DFT results

triclinic Ag2Cl8NpSr [P-1]
functional: r2SCAN+U
site moments (Np): 2.88 μB